Computed values

We ran r2SCAN, with independent particles on CaFe2Si2 [I4/mmm] (gap: HSE06, wavelength: 193, period: 100, width: 30, height: 150) and found that its Re(ñ) of the film at 193 nm is 1.81 and its 193 nm k value of the film is 1.56.

We ran r2SCAN+U with the gap of HSE06, with independent particles on Ni5(SO3)4Br2 [P-1] (gap: HSE06, wavelength: 193, period: 100, width: 30, height: 150) and found that its Re(ñ) of the film at 193 nm is 2.10 and its 193 nm k value of the film is 0.25.